Task: estimate the r²SCAN result for Bi6ZnO7(PO4)2 (space group C2).
Answer: electron density of states mass 1.0 m_e, effective density of conduction states at 300 K 2.6e+19 per cm³, distance to the next conduction band 0.38 eV, hole mass 7.5 m_e, hole density of states mass 6.9 m_e and effective density of valence states at 300 K 4.6e+20 per cm³

Task: estimate the r²SCAN result for NaNbO3 (space group Pmc21).
Answer: electron density of states mass 0.63 m_e, effective density of conduction states at 300 K 1.3e+19 per cm³, distance to the next conduction band 0.32 eV, hole mass 3.6 m_e, hole density of states mass 8.2 m_e and effective density of valence states at 300 K 5.9e+20 per cm³

Task: estimate the r2SCAN+rVV10 result for C27H26O5S (space group P1).
Answer: electron density of states mass 3.5 m_e, effective density of conduction states at 300 K 1.6e+20 per cm³, distance to the next conduction band 0.08 eV, hole mass 2.9 m_e, hole density of states mass 5.1 m_e and effective density of valence states at 300 K 2.9e+20 per cm³

Task: estimate the r²SCAN result for Ca2CoH5 (space group I4mm).
Answer: electron density of states mass 1.6 m_e, effective density of conduction states at 300 K 5e+19 per cm³, distance to the next conduction band 1.85 eV, hole mass 1.6 m_e, hole density of states mass 2.9 m_e and effective density of valence states at 300 K 1.3e+20 per cm³

Q: What does r²SCAN give for AlSe8W4 (space group F-43m)?
A: The electron density of states mass is 2.2 m_e, the effective density of conduction states at 300 K is 8.2e+19 per cm³, the distance to the next conduction band of its spin is 1.23 eV, the distance to the conduction bottom of the other spin is 1.01 eV, the hole mass is 8.6 m_e and the hole density of states mass is 8.2 m_e.

Q: What does r2SCAN+rVV10 give for AgBr6Fr2Pu (space group Fm-3m)?
A: The electron density of states mass is 8.1 m_e, the effective density of conduction states at 300 K is 5.8e+20 per cm³, the distance to the next conduction band of its spin is 0.00 eV, the distance to the conduction bottom of the other spin is 1.64 eV, the hole density of states mass is 22 m_e and the effective density of valence states at 300 K is 2.6e+21 per cm³.

Task: estimate the r²SCAN result for AcBiCa2O6 (space group R3).
Answer: electron density of states mass 0.68 m_e, effective density of conduction states at 300 K 1.4e+19 per cm³, distance to the next conduction band 3.31 eV, hole mass 3.9 m_e, hole density of states mass 13 m_e and effective density of valence states at 300 K 1.2e+21 per cm³

Task: estimate the r²SCAN result for K3HF2 (space group Immm).
Answer: electron density of states mass 1.1 m_e, effective density of conduction states at 300 K 3.1e+19 per cm³, distance to the next conduction band 1.18 eV, hole mass 2.7 m_e, hole density of states mass 5.6 m_e and effective density of valence states at 300 K 3.3e+20 per cm³

Q: What does r2SCAN+U give for K2RaMnV2O8 (space group P-3m1)?
A: The electron density of states mass is 3.1 m_e, the effective density of conduction states at 300 K is 1.4e+20 per cm³, the distance to the next conduction band of its spin is 0.00 eV, the distance to the conduction bottom of the other spin is 0.12 eV, the hole mass is 29 m_e and the hole density of states mass is 18 m_e.

Task: estimate the r2SCAN+rVV10 result for FrKNaSb (space group P-3m1).
Answer: electron density of states mass 0.15 m_e, effective density of conduction states at 300 K 1.4e+18 per cm³, distance to the next conduction band 1.83 eV, hole mass 2.9 m_e, hole density of states mass 5.1 m_e and effective density of valence states at 300 K 2.9e+20 per cm³

Q: What does r²SCAN give for F7Na3Pt (space group Cm)?
A: The electron density of states mass is 5.2 m_e, the effective density of conduction states at 300 K is 3e+20 per cm³, the distance to the next conduction band is 0.16 eV, the hole density of states mass is 23 m_e, the effective density of valence states at 300 K is 2.9e+21 per cm³ and the distance to the next valence band is 0.27 eV.

Task: estimate the r²SCAN result for CoZr2S4 (space group Cm).
Answer: electron density of states mass 0.54 m_e, effective density of conduction states at 300 K 1e+19 per cm³, distance to the next conduction band of its spin 0.33 eV, distance to the conduction bottom of the other spin 0.13 eV, hole mass 2.1 m_e and hole density of states mass 2.8 m_e